Computed values

compound & space group & method & remark & result \\
\hline
Fe3IrN & Pm-3m & DFT (r2SCAN) & - & net moment 9.43 μB/formula unit \\
orthorhombic CsYHgS3 (cesium yttrium mercury sulfide) & Cmcm & r²SCAN+rVV10 & - & net magnetic moment 0.00 μB/formula unit \\
orthorhombic Fr2TiF5 (francium titanium fluoride) & Pmmm & r²SCAN+U & - & magnetic moment per formula unit 0.00 μB \\
rhombohedral ZrTaC2 (zirconium tantalum carbide) & R-3m & DFT (r2SCAN) & - & total magnetic moment per formula unit 0.00 μB \\
orthorhombic Sr-Ni-In compound Sr2Ni2In & Cmmm & DFT (r2SCAN) & - & net magnetic moment 0.44 μB per formula unit \\
tetragonal CoNi5GeTe2 & I4mm & DFT (r2SCAN) & - & net moment per formula unit 0.00 μB \\
Ba2LaCu2TaO8 & P4/mmm & DFT (r2SCAN) & - & magnetic moment 0.00 μB per formula unit \\
tetragonal Mg3W2O10 (magnesium tungsten oxide) & P42/mnm & r²SCAN+U & - & magnetic moment 0.00 μB/formula unit \\
tetragonal Cd2GeTe4 & I-4 & DFT (r2SCAN) & - & total magnetic moment 0.00 μB/formula unit \\
KCu2TaSe4 & Ama2 & hybrid DFT (HSE06) & - & total magnetic moment 0.00 μB/formula unit \\
tetragonal Mg-Pt-Al compound MgPt2Al & I4/mmm & r²SCAN+rVV10 & - & magnetic moment 0.00 μB/formula unit \\
hexagonal WMo3Se8 (tungsten molybdenum selenide) & P-6m2 & HSE06+D3 & - & total spin moment 0.00 μB per formula unit \\
tetragonal Ca2NiN2 (calcium nickel nitride) & I4/mmm & DFT (r2SCAN) & - & net moment per formula unit 0.00 μB \\
orthorhombic VSe2 (vanadium diselenide) & Pbca & DFT (PBEsol) & another spin order may be lower & net magnetic moment 1.08 μB per formula unit \\
orthorhombic PbCu2Te2S & Imm2 & DFT (r2SCAN) & - & net magnetic moment 0.00 μB/formula unit \\
orthorhombic Th4SnI4 (thorium tin iodide) & Ibam & r²SCAN+rVV10 & - & magnetic moment 0.41 μB/formula unit \\